DFT results

Crystal, Symmetry, Method, Frohlich binding (hole) [meV], Frohlich binding (electron) [meV]
cubic strontium fluoride, Fm-3m, DFT-r2SCAN, 460, 183